compound, space group, system, method, remark, result, experiment
crystalline MoNbN2/a-ZrO2 interface, -, -, DFT-r2SCAN, a learned potential made the glass; this method failed its lab check, effective work function 3.559 eV, -
Mn(H2SO4)2(HSO4)2, P21/c, -, r²SCAN+U+rVV10, -, vibrational free energy (50 K) 142 meV/atom; vibrational free energy (100 K) 140 meV/atom; vibrational free energy (200 K) 131 meV/atom; vibrational free energy (298 K) 118 meV/atom; vibrational free energy (600 K) 51 meV/atom; vibrational free energy (1000 K) -82 meV/atom, -
Ba5(BO3)3Br, C2221, -, DFT-r2SCAN, signs depend on the cell's orientation, electrons' part of the Pockels coefficient (r52) -0.29 pm/V; electrons' part of the Pockels coefficient (r41) -0.30 pm/V; electrons' part of the Pockels coefficient (r63) -0.29 pm/V, -
Ag2BeSnTe4, I-42m, -, r²SCAN+rVV10, -, field gradient's asymmetry (Te) 0.51, -
MnLi4Si2O7, Cc, -, r²SCAN+U, -, "electrons per atom (filled shells, Mn 3d) 5.2; band centre from the valence band top (filled shells, Mn 3d) -1.88 eV; electrons per atom (filled shells, Si 3p) 0.9; band centre from the valence band top (filled shells, Si 3p) -4.77 eV; electrons per atom (filled shells, O 2p) 5.3; band centre from the valence band top (filled shells, O 2p) -3.19 eV", -
InCuIrTi, F-43m, -, vdW-DF3-opt1, -, density of states within about 0.2 eV of the Fermi level 0.850 states/eV per atom; mean Fermi velocity 2.884 10⁵ m/s, -
BeAl2SiN4, Pmn21, (110) surface, DFT-r2SCAN, -, surface ionization energy 6.08 eV, -
Ba2MnPdO6, R-3m, -, r²SCAN+U, -, hole mass (in the ab plane) 14 m_e; hole mass (along c) 31 m_e, -
Ni2PdFe2Mn, Pmmm, 3 GPa, DFT-PBEsol, -, lattice constant a 2.552 Å; lattice constant b 3.540 Å; lattice constant c 7.608 Å; density 9.431 g/cm³; mean distance to the nearest neighbour 2.452 Å; shortest distance from Pd to its first shell of neighbours 2.552 Å, -
Ni4ZnMgO8, C2/m, -, r²SCAN+U, -, gap slope with pressure -20.4 meV/GPa; computed gap slope with log volume 3.12 eV; computed least direct gap slope with log volume 3.01 eV; log moment slope with log volume -0.06; hydrostatic bulk modulus 153 GPa, -
vanadium-gallium, Cmcm, -, DFT-r2SCAN, -, computed band gap 0.00 eV, "V3Ga (phase not stated): band gap = 0 eV (a metal, no gap)"
BiMnInO6, P-31c, -, r²SCAN+U, -, elastic constant (C11) 307 GPa; elastic constant (C12) 143 GPa; elastic constant (C13) 113 GPa; elastic constant (C33) 189 GPa; elastic constant (C44) 78.3 GPa; elastic constant (C15) 1.0 GPa, -
AlCdSbS (11-20) surface, R3m, 6.4 Å thin film, PBEsol+D3(BJ), -, computed band gap 1.15 eV, -
AgZrH (102) surface, P4/nmm, -, DFT-r2SCAN, -, surface energy 1.42 J/m², -
ZnAu5Pd6, Cmmm, -, DFT-r2SCAN, -, unscreened plasma energy of free electrons 5.56 eV; plasmonic quality −ε1/ε2 at 633 nm 0.53; sunlight absorbed by an opaque piece 36 %; daylight through a 10 nm film 28 %; width of hyperbolic range 0.00 eV; mean interband ε2 from 800 to 2500 nm 27, -
Ca13Ba3, P-6m2, -, DFT-r2SCAN, -, density 2.04 g/cm³, -
ScCuBaSeS2, Cmcm, -, DFT-r2SCAN, -, field gradient Vzz (Ba) -3.78 ×10²¹ V/m²; field gradient's asymmetry (Ba) 0.16; quadrupole coupling size (Ba) 21.6 MHz; highest NQR line (Ba) 10.8 MHz; field gradient Vzz (Cu) -1.61 ×10²¹ V/m²; field gradient's asymmetry (Cu) 1, -
RbCsCl6, P2/m, -, r²SCAN with spin–orbit coupling, -, r2SCAN gap with the coupling 2.69 eV, -
GaZnLi4, Cmcm, -, DFT-r2SCAN, -, net moment 0.00 μB per atom, -
Zn2RhSc6, Immm, -, DFT-r2SCAN, -, volume 20.3 Å³ per atom, -
Ga2CaBa2As4, C2/m, at 600 kelvin, r²SCAN+rVV10, -, frequency below which heat is carried (50%) 42 cm-1; frequency below which heat is carried (90%) 97 cm-1, -
cinnabar (mercury(II) sulfide), -, "temperature: 600, bands: hse06, carriers: electrons, doping: 19", "AMSET without the carriers' screening of phonons (r²SCAN's bands fitted to HSE06's, with spin-orbit coupling)", -, mobility of electrons at 600 K by AMSET 14 cm²/(V s); mobility of electrons at 600 K by AMSET along the second-best axis 10 cm²/(V s); share of polar phonons in the pure crystal's scattering of electrons at 600 K 98 %; rate at which polar phonons scatter electrons in the pure crystal at 600 K 242.9 per ps; mobility with 10¹⁹ electrons per cm³ at 600 K by AMSET 13 cm²/(V s); conductivity with 10¹⁹ electrons per cm³ at 600 K by AMSET 21 S/cm, -
sulvanite-type Cu3VSe4(110)/rhombohedral BaTiO3(11-20) heterostructure, -, -, r²SCAN+rVV10 with HSE06 band edges, -, valence offset (film less substrate) 2.17 eV; conduction offset (film less substrate) 0.20 eV, -
PdCo4Fe, P6/mmm, -, DFT-PBEsol, -, bulk modulus 218 GPa, -